Formula, Symmetry, Theory, Result
WMoSe2Te2, "P-6m2, No. 187", PBE+D3(BJ), conventional cell volume (6 atoms) 131.3 Å³
Mg2STe, "I-42d, No. 122", PBEsol, volume of the unit cell 438.3 Å³; number of atoms in the cell 16
In4Al2P3Sb2As, "R3, No. 146", r2SCAN, volume of the conventional unit cell (hexagonal axes) 974.5 Å³; number of atoms in the cell 36
SrAg2SnS4, "I222, No. 23", r2SCAN, volume of the conventional unit cell 384.6 Å³; number of atoms in the cell 16; volume per atom 24.04 Å³
Al3PO7, "R3m, No. 160", PET-OMat-S (machine-learned potential), "cell volume V (hexagonal axes, Z = 3) 344.2 Å³"
CaLaGdCu6, "P6/mmm, No. 191", PET-OMat-S (machine-learned potential), unit cell volume (18 atoms) 356.6 Å³
BePH, C2/m, r2SCAN+rVV10, unit cell volume (Z = 4) 152.4 Å³; volume per atom 12.70 Å³
ZrTi3Si8, "Amm2, No. 38", SevenNet-l3i5 (machine-learned potential), conventional cell volume 359.4 Å³; number of atoms in the cell 24
SnSrTi2O6, Fm-3m, PBEsol, volume of the conventional unit cell (Z = 4) 473.4 Å³
Ba2PbTiO6, "R-3m, No. 166", r2SCAN, unit cell volume (hexagonal axes) 849.0 Å³; number of atoms in the cell 60
potassium hexafluoroosmate(V), "R-3, No. 148", r2SCANh, "unit cell volume (hexagonal axes, Z = 3) 351.1 Å³"
NbS2H, R3m, SevenNet-0+D3(BJ) (machine-learned potential), unit cell volume (hexagonal axes) 188.0 Å³; number of formula units Z 3
CdMnTe2, "Cm, No. 8", SevenNet-0+D3(BJ) (machine-learned potential), unit-cell volume (8 atoms) 259.1 Å³; volume per atom 32.39 Å³
YZnNiGe2, "I-4m2, No. 119", PBEsol, unit cell volume 164.1 Å³; number of atoms in the cell 10
calcium iron hydride, "Fm-3m, No. 225", r2SCAN, unit cell volume 340.6 Å³; number of formula units Z 4
Hf2Ti3N5, "Immm, No. 71", PET-OMAD-S (machine-learned potential), unit-cell volume 204.2 Å³; number of formula units Z 2